DFT results

At the r2SCAN+rVV10 level, the Cl_i defect in Mg3Te2Se (Cc, monoclinic) shows an excess volume of the cell with one added Cl atom over the pristine cell of 20.4 Å³ and a difference in total cell magnetic moment (with minus without one interstitial Cl atom) of 1 μB.